DFT results

Formula	Space group	Theory	Excess enthalpy over a mechanical mixture of F4̄3m InP and F4̄3m AlP [meV per atom]
AlIn₃P₄	P4̄3m, #215	PET-OMat-S (machine-learned potential)	6.848